Computed values

Pd₅SbY [#123] by r²SCAN => conventional cell volume 126.4 Å³, number of formula units Z 1
As₂Cd₂CsNa [#164] by HSE => conventional cell volume 172.3 Å³, number of formula units Z 1, volume per atom 28.71 Å³
Au₃Rb₃Zn₄ [#164] by r²SCAN => cell volume V (Z = 1) 300.8 Å³, volume per atom 30.08 Å³
Sr4Ir2CdIn3 [Cm] by HSE12s => unit cell volume (Z = 2) 582.8 Å³